compound & space group & expt. & functional & remark & formation energy [eV/atom] \\
\hline
Zr$_2$AlN MAX phase & - & - & DFT (r2SCAN) & - & -1.20 \\
Cs3MoReO8 & R3m & - & DFT (r2SCAN) & - & -2.19 \\
CaSnTi2O6 & P4mm & - & DFT-PBEsol & - & -2.77 \\
BaCaSnBi & #47 & - & DFT (r2SCAN) & - & -0.73 \\
Y$_3$Au$_2$Si$_3$ & #63 & - & DFT (r2SCAN) & - & -0.86 \\
ZrCo4Al5 & P4/mmm & - & DFT-PBEsol & - & -0.58 \\
LiInSe2 & P-4m2 & - & vdW-DF-C09 & - & -0.87 \\
antifluorite disodium telluride & - & formation enthalpy -84 kcal/mol (298 K) & r2SCAN+rVV10 & - & -1.10 \\
monoclinic chromium monosulfide & - & formation enthalpy -155.65 kJ/mol (monoclinic, 298 K) & DFT (r2SCAN) & - & -0.90 \\
CSe2 & Pa-3 & - & r2SCAN+rVV10 & doubtful: it includes the strain energy of another functional's geometry & 0.69 \\
CsPdCr$_2$O$_8$ & #147 & - & DFT (r2SCAN) & - & -1.60 \\
Ca2Ir2In & Immm & - & SCAN & doubtful: it includes the strain energy of another functional's geometry & -0.57 \\